First-principles data

| Formula | Space group | Theory | Result |
|---|---|---|---|
| CuAl$_{2}$Cr$_{3}$Se$_{8}$ | #160 | DFT-r2SCAN | highest spin moment in any atom-centred sphere 2.91 μ_B |
| La$_{2}$Ni$_{2}$O$_{5}$ | #15 | r²SCAN+U | highest spin moment in any atom-centred sphere 1.62 μ_B; average spin splitting within 1 eV below the valence band maximum 0.023 eV; mean spin splitting ⟨ΔE$_{s}$⟩ of the empty bands (lowest 1 eV) 0.032 eV; ΔE (lowest non-altermagnetic order minus lowest altermagnetic order) 9.9 meV per magnetic atom |
| TaFe$_{4}$Al$_{3}$ | #123 | DFT-r2SCAN | highest spin moment in any atom-centred sphere 2.19 μ_B |
| V$_{6}$PtAu | #200 | DFT-r2SCAN | highest spin moment in any atom-centred sphere 0.88 μ_B |
| Sc3FeGa3 | C2/m | DFT-r2SCAN | highest spin moment in any atom-centred sphere 2.64 μ_B |
| Zr$_{2}$Co$_{2}$Al | #65 | DFT-r2SCAN | highest spin moment in any atom-centred sphere 0.95 μ_B |
| MnNiP | #189 | DFT-r2SCAN | highest spin moment in any atom-centred sphere 3.24 μ_B |
| PaAsSe | #139 | DFT-r2SCAN | highest spin moment in any atom-centred sphere 0.77 μ_B |
| Rb$_{2}$CaNiF$_{6}$ | #225 | r²SCAN+U | highest spin moment in any atom-centred sphere 1.76 μ_B |
| MnRh$_{14}$Pt | #123 | DFT-r2SCAN | highest spin moment in any atom-centred sphere 3.83 μ_B |
| SrCa$_{6}$La | #12 | DFT-r2SCAN | highest spin moment in any atom-centred sphere 0.99 μ_B |
| Ba$_{3}$TiMo$_{2}$O$_{9}$ | #5 | r²SCAN+U | highest spin moment in any atom-centred sphere 1.04 μ_B; ΔE (lowest non-altermagnetic order minus lowest altermagnetic order) -62 meV per magnetic atom |
| KIn$_{2}$WF$_{8}$ | #12 | r²SCAN+U | highest spin moment in any atom-centred sphere 0.92 μ_B |
| GdAu | #63 | DFT-r2SCAN | highest spin moment in any atom-centred sphere 7.14 μ_B |
| AgZn$_{3}$(CO$_{3}$)$_{4}$ | #5 | DFT-r2SCAN | highest spin moment in any atom-centred sphere 0.39 μ_B |
| Gd$_{4}$FeO$_{4}$Se$_{4}$ | #12 | DFT-r2SCAN | highest spin moment in any atom-centred sphere 6.85 μ_B |
| Ni3Rh3Se8 | R-3m | DFT-r2SCAN | highest spin moment in any atom-centred sphere 0.39 μ_B |
| LiTl$_{2}$VCl$_{6}$ | #12 | r²SCAN+U+rVV10 | highest spin moment in any atom-centred sphere 1.73 μ_B |
| PdAuF$_{5}$ | #2 | DFT-r2SCAN | highest spin moment in any atom-centred sphere 1.25 μ_B |
| Pu$_{3}$HfO$_{7}$ | #63 | r²SCAN+U | highest spin moment in any atom-centred sphere 4.43 μ_B; ΔE (lowest non-altermagnetic order minus lowest altermagnetic order) -4.2 meV per magnetic atom |
| La$_{2}$CrPt$_{3}$As$_{4}$ | #115 | DFT-r2SCAN | highest spin moment in any atom-centred sphere 3.50 μ_B |
| KTlCuBr$_{4}$ | #2 | r²SCAN+U+rVV10 | highest spin moment in any atom-centred sphere 0.43 μ_B |
| ScHf$_{2}$Co$_{4}$Ge$_{4}$ | #71 | DFT-r2SCAN | highest spin moment in any atom-centred sphere 0.95 μ_B; ΔE (lowest non-altermagnetic order minus lowest altermagnetic order) -0.5 meV per magnetic atom |
| MnAlO(PO$_{4}$) | #14 | r²SCAN+U | highest spin moment in any atom-centred sphere 4.23 μ_B; average spin splitting within 1 eV below the valence band maximum 0.002 eV; mean spin splitting ⟨ΔE$_{s}$⟩ of the empty bands (lowest 1 eV) 0.003 eV; ΔE (lowest non-altermagnetic order minus lowest altermagnetic order) 0.0 meV per magnetic atom |
| Mn$_{2}$Pd$_{8}$As | #71 | DFT-r2SCAN | highest spin moment in any atom-centred sphere 4.20 μ_B |
| MgMo$_{2}$O$_{2}$(PO$_{4}$)$_{2}$ | #1 | r²SCAN+U | highest spin moment in any atom-centred sphere 1.46 μ_B |
| CoMnTe$_{6}$ | #148 | DFT-r2SCAN | highest spin moment in any atom-centred sphere 4.12 μ_B |
| CaFe$_{2}$SiC | #63 | DFT-r2SCAN | highest spin moment in any atom-centred sphere 1.65 μ_B; ΔE (lowest non-altermagnetic order minus lowest altermagnetic order) -63 meV per magnetic atom |
| FrMnAs | #129 | r²SCAN+rVV10 | highest spin moment in any atom-centred sphere 4.08 μ_B |
| CrCo$_{2}$Pd$_{9}$ | #123 | DFT-r2SCAN | highest spin moment in any atom-centred sphere 3.36 μ_B |
| KPdNpTe3 | P21/m | r²SCAN+rVV10 | highest spin moment in any atom-centred sphere 3.53 μ_B |
| Hf$_{2}$Mn$_{3}$Al | #194 | DFT-r2SCAN | highest spin moment in any atom-centred sphere 3.18 μ_B; ΔE (lowest non-altermagnetic order minus lowest altermagnetic order) -48 meV per magnetic atom |